Compound  Symmetry  Theory  Remark  Result
PON  Cc, monoclinic  DFT (r2SCAN)  -  unit cell volume 150.6 Å³; number of formula units Z 4; volume per atom 12.55 Å³
silver cadmium gallium sulfide AgCd₂GaS₄  Pmn2₁, orthorhombic  HISS  -  unit cell volume 372.8 Å³; number of formula units Z 2; volume per atom 23.30 Å³
VAlAs₂I₂  Amm2, orthorhombic  PBE+D3(BJ)  -  unit cell volume (Z = 2) 301.2 Å³
Y₂CSe  R3̄m, rhombohedral  MACE-MPA-0 (machine-learned potential)  -  unit cell volume (hexagonal axes) 243.2 Å³; number of atoms in the cell 12
WCo2Al  P4/mmm  DFT (LDA)  -  unit cell volume 46.45 Å³; number of formula units Z 1
intermetallic BaMg  P4/mmm, tetragonal  DFT (r2SCAN)  -  unit cell volume 83.87 Å³; number of atoms in the cell 2
GdYAsI2  P3m1  r²SCAN+rVV10  -  unit cell volume (5 atoms) 159.8 Å³
TiSiO₄  P2, monoclinic  rigid-ion Morse (force field)  -  unit cell volume 292.7 Å³; number of formula units Z 3; volume per atom 16.26 Å³
titanium tin oxide TiSn₂O₆  P3̄1m, trigonal  rigid-ion Morse (force field)  -  unit cell volume (Z = 1) 101.8 Å³
AuInZrS3  Cmcm  DFT (r2SCAN)  -  unit cell volume 548.4 Å³; number of atoms in the cell 24
Nb₄CN₃  P2/m, monoclinic  BLYP  -  unit cell volume (8 atoms) 90.64 Å³
intermetallic TiFeAl  I4mm, tetragonal  SevenNet-l3i5 (machine-learned potential)  doubtful: it relaxed to a cell whose proportions differ from the given one's by over 8%  unit cell volume (Z = 2) 80.02 Å³; volume per atom 13.34 Å³
NbPd3Zn2  P4/mmm  BEEF-vdW  -  unit cell volume 92.26 Å³; number of atoms in the cell 6
tungsten molybdenum nitride WMo₅N₆  C2/m, monoclinic  PET-OMAD-S (machine-learned potential)  -  unit cell volume 235.5 Å³; number of formula units Z 2; volume per atom 9.812 Å³
cobalt nickel silicide CoNiSi₄  I4₁/amd, tetragonal  DFT (LDA)  -  unit cell volume 295.6 Å³; number of atoms in the cell 24; volume per atom 12.32 Å³
MgP₄O₈  P1̄, triclinic  DFT (PBEsol)  -  unit cell volume (Z = 1) 167.9 Å³
intermetallic Rh₃Pb  Fmmm, orthorhombic  DFT (r2SCAN)  -  unit cell volume 252.5 Å³; number of atoms in the cell 16; volume per atom 15.78 Å³
Ga3WN5  P3m1  DFT (r2SCAN)  -  unit cell volume (Z = 8) 769.7 Å³
Ba2Au3Ga  Pmm2  BEEF-vdW  -  unit cell volume (Z = 1) 178.2 Å³; volume per atom 29.70 Å³
intermetallic HfVAl  Cmcm, orthorhombic  DFT (PBE)  -  unit cell volume 409.7 Å³; number of formula units Z 8; volume per atom 17.07 Å³
Ca3NAs  P63/mmc  DFT (PBEsol)  -  unit cell volume (10 atoms) 214.3 Å³
KLaTi2O6  C2/m  SevenNet-0 (machine-learned potential)  -  unit cell volume 345.1 Å³; number of formula units Z 2
NiRh5Al6  Immm  DFT (r2SCAN)  -  unit cell volume 312.5 Å³; number of formula units Z 2
behierite (BTaO₄)  -  DFT (r2SCAN)  -  unit cell volume (Z = 4) 213.3 Å³